Simulation summary

At the SCAN level, Nb3In (Pm-3n) shows a cell volume (8 atoms) of 148.0 Å³. At the r2SCAN meta-GGA level, Ga3Zn5Th8Si10 (P3m1, No. 156) shows a unit cell volume of 544.2 Å³ and a number of atoms in the cell of 26.